We ran HSE06 on Sr2LaTi2O7 [Cm] and found that its sizes of the largest moments within atomic spheres (Ti) is 0.59 μB.
We ran HSE06 on KSr2UO5 [Immm] and found that its sizes of the largest moments within atomic spheres (U) is 0.88 μB.
When Cu6GaO8Br [Fm-3m] is calculated with HSE06, the sizes of the largest moments within atomic spheres (Cu) is 0.71 μB and the sizes of the largest moments within atomic spheres (O) is 0.11 μB.
We ran HSE06 on RbIn2TiI6 [P1] and found that its sizes of the largest moments within atomic spheres (Ti) is 0.94 μB.
We ran HSE06 on LaPtO3 [Pbcm] and found that its sizes of the largest moments within atomic spheres (Pt) is 0.46 μB and its sizes of the largest moments within atomic spheres (O) is 0.19 μB.
When CeFe2F8 [Cm] is calculated with HSE06, the sizes of the largest moments within atomic spheres (Fe) is 4.10 μB and the sizes of the largest moments within atomic spheres (Ce) is 0.92 μB.
When CsMnInF6 [Imma] is calculated with HSE06, the sizes of the largest moments within atomic spheres (Mn) is 4.21 μB.
When InTiVBr6 [C2] is calculated with HSE06, the sizes of the largest moments within atomic spheres (V) is 2.58 μB and the sizes of the largest moments within atomic spheres (Ti) is 0.90 μB.
We ran HSE06 on Li2Ni5O10 [C2/m] and found that its sizes of the largest moments within atomic spheres (Ni) is 0.87 μB and its sizes of the largest moments within atomic spheres (O) is 0.10 μB.
When KMnGa2(PO4)3·2H2O [C2/c] is calculated with HSE06, the sizes of the largest moments within atomic spheres (Mn) is 4.19 μB.
We ran HSE06 on Ce4Mn4O11 [Pm] and found that its sizes of the largest moments within atomic spheres (Mn) is 4.05 μB and its sizes of the largest moments within atomic spheres (Ce) is 0.94 μB.
When NiFeCl5 [C2/c] is calculated with HSE06, the sizes of the largest moments within atomic spheres (Fe) is 3.93 μB, the sizes of the largest moments within atomic spheres (Ni) is 1.67 μB and the sizes of the largest moments within atomic spheres (Cl) is 0.11 μB.